{"compound": "Y2Pd3PtGe4", "space_group": "P-4m2", "method": "DFT (r2SCAN)", "Im ε_inter at ħω = 0.5 eV": 66, "Im ε_inter at ħω = 0.75 eV": 33, "Im ε_inter at ħω = 1 eV": 24, "Im ε_inter at ħω = 1.25 eV": 25, "Im ε_inter at ħω = 1.5 eV": 20, "Im ε_inter at ħω = 2 eV": 11}
{"compound": "tetragonal NbSnZr", "space_group": "I4/mmm, No. 139", "system": "under biaxial strain of +3% in the (110) plane", "method": "DFT (PBEsol)", "lowest optical phonon frequency at Γ (imaginary shown as negative) [cm-1]": 80.66}
{"compound": "orthorhombic NbRh", "space_group": "Pmma, No. 51", "method": "MN15-L", "density of states N(E) averaged over approximately EF ± 0.4 eV [states/eV per atom]": 0.876}
{"compound": "tetragonal SSe3Sr4", "space_group": "P4/mmm, No. 123", "system": "point defect Ho_Sr, at (0, 0, 0) on Wyckoff site 1a, growth optimized to form this defect", "method": "r²SCAN+rVV10 with HSE06 band edges", "remark": "further charges may be stable", "formation energy ΔEf with the Fermi level at the center of the bandgap [eV]": -0.61}
{"compound": "Ir4Zn3Ga", "space_group": "I4/mmm", "method": "DFT (r2SCAN)", "reflectivity for light of wavelength 450 nm [%]": 45, "reflectivity for light of wavelength 550 nm [%]": 40, "reflectivity for light of wavelength 633 nm [%]": 35, "reflectivity for light of wavelength 650 nm [%]": 37}
{"compound": "rhombohedral Cr2MgSe6Sn", "space_group": "R3, No. 146", "system": "at 600 kelvin", "method": "DFT (r2SCAN)", "third- to second-order force ratio F3/F2 in percent at classical thermal displacements": 26, "Γ_4ph as a percentage of Γ_total for heat-carrying phonons": 7, "wave-like tunneling share of κL in percent": 9}
{"compound": "orthorhombic PTaTi2", "space_group": "Cmcm, No. 63", "method": "DFT (PBEsol)", "θD from elastic constants [K]": 453.2}
{"compound": "orthorhombic CrPtV6", "space_group": "Amm2, No. 38", "method": "DFT (r2SCAN)", "absolute value of the spin moment μS at the Cr site (SOC included) [μ_B]": 1.49, "net μ_spin (SOC) [μB per formula unit]": 0.36}